Calculated properties

Calculations on BaCa (P4/nmm, No. 129) with DFT-r2SCAN yield a formation energy of 0.02 eV per atom.
With DFT-HSE06, we obtain for LiGaGeO4 (I-4, No. 82) (remark: doubtful: it includes the strain energy of another functional's geometry) a formation energy of -1.96 eV per atom.